Computed values

Task: estimate the HSE06+D3(BJ) result for monoclinic Ga1 Sb1 Se2 Te1 [No. 8] (remark: doubtful: it relaxed to a cell whose proportions differ from the given one's by over 8%).
Answer: unit cell volume 494.8 Å³ and number of atoms in the cell 20